DFT results

r²SCAN + SOC predicts that Sc2Se2S in C2/m (remark: The undoped crystal's own electrons and holes change the coefficient by 10 μV/K or more up to 10¹⁸ per cm³ at 900 K, and the second set's often at heavier doping and lower temperature too. Those values hang on the gap, and on giving electrons and holes the same relaxation time. r2SCAN usually makes a gap too narrow. HSE06 gives these bands a gap of 1.41 eV) has an undoped Seebeck coefficient at 600 K in the density-of-states scattering model of 266 μV/K and an undoped Seebeck coefficient at 900 K in the density-of-states scattering model of 142 μV/K.

HSE06 gives Co2 Cu2 In2 Ti1 Zr1 in P-4m2, tetragonal (biaxially strained by -0.8% in the (110) plane) a theoretical VBM–CBM gap of 0.00 eV.

r²SCAN with HSE06 band edges gives the V_Ga defect in Ga1 S6 Y3 in Cmc2₁, orthorhombic a (3+/1+) defect level above the top of the valence band of 0.46 eV, a (3+/1+) defect level below the bottom of the conduction band of 2.64 eV, a (1+/1−) defect level above the top of the valence band of 1.28 eV, a (1+/1−) defect level below the bottom of the conduction band of 1.82 eV, a (1−/3−) defect level above the top of the valence band of 1.54 eV and a (1−/3−) defect level below the bottom of the conduction band of 1.55 eV.

r2SCAN predicts that Cs4 Se1 Te1 in P4/mmm, tetragonal has a formation energy of -1.26 eV per atom.

r²SCAN+U gives InPu2F8 in Cm a DOS(E_F) of 0.77 per eV per atom.

r2SCAN predicts that Ga1 Mn2 Pt9 in P4/mmm, tetragonal has a magnitude of m_s(Mn) with SOC of 4.06 Bohr magnetons and a net spin magnetic moment including spin–orbit interaction of 8.98 μB per formula unit.

r2SCAN gives Ni3 Pt1 Sb4 Sr2 in P-4m2, tetragonal a spectral extent of optical hyperbolicity of 0.00 eV and a mean imaginary part of the interband dielectric function from 800 to 2500 nm of 30.

PBEsol gives F6 Hg1 Pb1 in R-3, rhombohedral a formation energy of -1.71 eV per atom.

r²SCAN+rVV10 and r²SCAN predicts that Cl9 Rb3 Sc2 in R-3c, rhombohedral has a conduction-band Fröhlich electron–phonon coupling constant of 18.7, a Fröhlich polaron coupling constant for holes of 6.88 and a mean LO phonon frequency ω_LO of 22 meV.

PBEsol+DMFT predicts that La2Fe17 in R-3m (-2% biaxial strain in the (0001) plane) has a largest screened d-shell local moment in the paramagnetic phase of 1.299 Bohr magnetons, a largest unscreened (instantaneous) d-shell local moment of 2.179 Bohr magnetons and a QP mass enhancement of 2.731.

r²SCAN+U predicts that Cu2 F8 Gd1 Tl1 in I422, tetragonal has a zz component of the Cu electric-field-gradient tensor in its principal axis system of -16.2 ×10²¹ V/m², an EFG asymmetry (Cu) of 0.06, a Cu quadrupolar coupling constant C_Q (absolute value) of 86.4 MHz, a frequency of the uppermost Cu NQR line of 43.2 MHz, a zz component of the F electric-field-gradient tensor in its principal axis system of 9.21 ×10²¹ V/m² and an EFG asymmetry (F) of 0.36.

r2SCAN gives Mg1 Na1 P1 in P6₃mc, hexagonal a V/N of 19.6 A^3/atom.

r2SCAN gives Mn2 S6 Sc1 Zr1 in R3, rhombohedral a net magnetic moment μ of 0.90 μB/atom.

PBEsol predicts that Na1 O6 Zr3 in Cm, monoclinic has a theoretical VBM–CBM gap of 0.00 eV.

r2SCAN predicts that YInO3 in Cm has a highest phonon frequency at q = 0 for the cell used in the calculation of 633.2 cm^-1 and an excess enthalpy over a mechanical mixture of C2/m Y₂O₃ and C2/m In₂O₃ of 14.25 meV/atom.

HSE06 predicts that Cs1 F4 Rb1 Tl2 in P2/m, monoclinic has a theoretical direct band gap of 4.50 eV, a theoretical E_g (with SOC) of 4.29 eV and a theoretical lowest direct bandgap including spin-orbit interaction of 4.29 eV.

PBEsol gives As2 K2 Li1 Rb3 in R-3m, rhombohedral (with the lattice vectors of Rb₃K₂LiSb₂) a modulus of rigidity (Hill average) of 4.64 GPa, an E_Hill of 11.53 GPa, a C11 of 16.95 GPa, a C12 of 6.66 GPa and a C13 of 1.89 GPa.

r²SCAN+rVV10 predicts that As6 Ca5 Sn2 in Pbam, orthorhombic has a V/N of 25.4 A^3/atom.

HSE06 gives CaMgBi in I4/mmm a theoretical VBM–CBM gap of 0.00 eV.

r²SCAN+rVV10 predicts that the random-alloy phase of As₂S₂.₆₂₅O₀.₃₇₅ in P2₁/c, monoclinic has a formation energy of -0.27 eV per atom.

r2SCAN gives potassium graphitide (KC₈) in Fddd, orthorhombic a reflectance at a wavelength of 450 nm of 2 %, a reflectance at a wavelength of 550 nm of 50 %, a reflectance at a wavelength of 633 nm of 58 % and a reflectance at a wavelength of 650 nm of 59 %.

r²SCAN+rVV10 with HSE06 band edges predicts that the N_Te defect in Rb2 Sc1 Te4 Y1 in P2/m, monoclinic (Wyckoff position 2m at (0.24, 0, 0.7), chemical-potential limit giving the lowest defect formation energy) has a defect formation energy at mid-gap of 1.97 eV.

r2SCAN gives Li1 Na1 O4 Tc1 in Cmcm, orthorhombic a ΔE_hull of 52 meV/atom, a crystal binding energy relative to isolated atoms of 4.72 eV per atom and a crystallographic density D_x of 3.45 g/cm3.

r²SCAN+rVV10 predicts that Pb1 S3 Tl2 in Immm, orthorhombic has a minimum Pb–S interatomic distance of 2.86 Å and a minimum Tl–S interatomic distance of 2.86 Å.

r2SCAN predicts that the neutral Al_Cu defect (site 2 of 2) in Al2 Cu2 Pt1 Rh1 Ti2 in P-4m2, tetragonal (pure-element reservoirs, 32-atom supercell) has a defect formation enthalpy ΔH_f of -0.21 eV.

r²SCAN+rVV10 with HSE06 band edges predicts that Fm-3m Rh(100) on I41/amd BaCu2O2(001) (remark: this method failed a lab check: a barrier's change between two metals on one substrate) has a Φ_Bn of 0.939 eV and a Φ_Bp of 1.64 eV.

r²SCAN+rVV10 gives La5RuTe2 in Pbam a ρλ along the worst axis of 56.1 ×10⁻¹⁶ Ω m².

HSE06 + SOC predicts that As1 Ba2 Sb1 Sn1 in P2₁/m, monoclinic has an undoped Seebeck coefficient at 300 K in the density-of-states scattering model of -466 μV/K, an undoped Seebeck coefficient at 600 K in the density-of-states scattering model of -276 μV/K and an undoped Seebeck coefficient at 900 K in the density-of-states scattering model of -206 μV/K.

HSE06 predicts that MoIn2SbO8 in Cmmm (remark: not the ground state) has an electron band mass of 0.68 mₑ.

PBEsol+DMFT predicts that Hf1 O6 V2 in C2/m, monoclinic has a theoretical VBM–CBM gap of 0.87 eV.

r2SCAN predicts that Al2 Sn2 Sr3 in Immm, orthorhombic has a superconducting energy gap of 0.018 meV, a London magnetic penetration depth of 100 nm, a coherence length in the superconducting state of 3900 nm, a renormalized Sommerfeld coefficient γ_0(1 + λ_ep) of 6.7 mJ/(K² mol of formula units), a N(E_F) for both spins of 0.30 per eV per atom and a plasma energy ħω_p of 2.3 eV.

r²SCAN+U predicts that Mn3Ga2O8 in C2/m has an rms displacement u_rms of O along [100] at T = 298 K of 0.079 Å, an RMS atomic displacement (O, b axis, 298 K) of 0.067 Å and an rms displacement of O along c at 298 K of 0.078 Å.